r2SCAN+rVV10 run on delafossite CoO2Pd [#166] finished: V/N = 10.1 Å³/atom